Calculated properties

Crystal & Symmetry & Case & Theory & Lattice thermal conductivity κL [W/mK] & Isotopically pure lattice thermal conductivity [W/mK] & Lattice thermal conductivity at a grain size of 100 nm [W/mK] & Thermal diffusivity α (lattice only) [mm²/s] & Isochoric heat capacity per unit volume [MJ/(m³ K)] \\
\hline
LiFePO₄ & Pnma, No. 62 & calculated at 300 K & r2SCAN+U & 3.2 & 3.3 & 2.7 & 1.2 & 2.74 \\